Simulation summary

Task: estimate the PBEsol+DMFT result for AgCo$_3$In$_2$Ni$_2$ (space group R3m, no. 160).
Answer: largest lasting moment of a d shell in the paramagnet 1.164 μB, largest instantaneous moment of a d shell 1.665 μB and mass enhancement of the quasiparticles 3.390

Task: estimate the PBEsol+DMFT result for NbS (space group P-6m2, no. 187).
Answer: largest lasting moment of a d shell in the paramagnet 0.153 μB, largest instantaneous moment of a d shell 1.718 μB and mass enhancement of the quasiparticles 1.118

Q: What does PBEsol+DMFT give for GaGeRh$_2$Y (space group P4/nmm, no. 129)?
A: The largest lasting moment of a d shell in the paramagnet is 0.042 μB, the largest instantaneous moment of a d shell is 1.190 μB and the mass enhancement of the quasiparticles is 1.043.

Task: estimate the PBEsol+DMFT result for Ba2TiCuN (space group P4/mmm).
Answer: largest lasting moment of a d shell in the paramagnet 1.059 μB, largest instantaneous moment of a d shell 1.738 μB and mass enhancement of the quasiparticles 2.118

Task: estimate the PBEsol+DMFT result for BiNiTe (space group Pmn2$_1$, no. 31).
Answer: largest lasting moment of a d shell in the paramagnet 0.099 μB, largest instantaneous moment of a d shell 0.984 μB and mass enhancement of the quasiparticles 1.218

Task: estimate the PBEsol+DMFT result for As$_2$BaCo$_6$ (space group P4/mmm, no. 123) (+1.6% (001) biaxial strain).
Answer: largest lasting moment of a d shell in the paramagnet 1.178 μB, largest instantaneous moment of a d shell 1.694 μB and mass enhancement of the quasiparticles 2.617

Q: What does PBEsol+DMFT give for MgCu2-type Fe$_2$Zr?
A: The largest lasting moment of a d shell in the paramagnet is 0.779 μB, the largest instantaneous moment of a d shell is 1.959 μB and the mass enhancement of the quasiparticles is 1.908.

Q: What does PBEsol+DMFT give for Va$_\text{Co}$ (q = 0) (site 2 of 3) in Ag$_3$Co$_5$ (space group P2/m, no. 10) (32-site supercell)?
A: The largest lasting moment of a d shell in the paramagnet is 1.356 μB and the largest instantaneous moment of a d shell is 1.773 μB.